{"compound": "BaO3", "space_group": "Aea2", "method": "DFT (r2SCAN)", "shear modulus [GPa]": 18, "Young's modulus [GPa]": 49}
{"compound": "CuMnV4O12", "space_group": "C2, #5", "method": "r2SCAN+U", "shear modulus [GPa]": 29.9, "Young's modulus [GPa]": 77.5, "Poisson ratio": 0.30, "density [g/cm³]": 3.53, "hydrostatic bulk modulus [GPa]": 62.2, "universal anisotropy index": 0.31}
{"compound": "Y5In2Bi", "space_group": "I4/mcm, #140", "method": "DFT (r2SCAN)", "shear modulus [GPa]": 28.8, "Young's modulus [GPa]": 74.1, "Poisson ratio": 0.29, "density [g/cm³]": 6.28, "hydrostatic bulk modulus [GPa]": 57.4, "universal anisotropy index": 2.0}
{"compound": "MgPt2Si2", "space_group": "C2/m, #12", "method": "DFT (r2SCAN)", "shear modulus [GPa]": 59.8, "Young's modulus [GPa]": 158, "Poisson ratio": 0.32, "density [g/cm³]": 9.49, "hydrostatic bulk modulus [GPa]": 144, "universal anisotropy index": 1.0}
{"compound": "Ruddlesden-Popper Ba2RuO4", "method": "DFT (r2SCAN)", "shear modulus [GPa]": 57.7, "Young's modulus [GPa]": 149, "Poisson ratio": 0.29, "density [g/cm³]": 6.81, "hydrostatic bulk modulus [GPa]": 120, "universal anisotropy index": 0.38}
{"compound": "V3NiRu4", "space_group": "I4/mmm, #139", "method": "DFT (r2SCAN)", "shear modulus [GPa]": 113, "Young's modulus [GPa]": 297, "Poisson ratio": 0.31, "density [g/cm³]": 9.79, "hydrostatic bulk modulus [GPa]": 263, "universal anisotropy index": 0.12}
{"compound": "YPt2Al", "space_group": "P63/mmc, #194", "method": "DFT (r2SCAN)", "shear modulus [GPa]": 50.1, "Young's modulus [GPa]": 134, "Poisson ratio": 0.34, "density [g/cm³]": 11.3, "hydrostatic bulk modulus [GPa]": 136, "universal anisotropy index": 0.14}
{"compound": "Zr2VPd4As4", "space_group": "Pm", "method": "DFT (r2SCAN)", "shear modulus [GPa]": 54.6, "Young's modulus [GPa]": 144, "Poisson ratio": 0.32, "density [g/cm³]": 8.26, "hydrostatic bulk modulus [GPa]": 129, "universal anisotropy index": 0.18}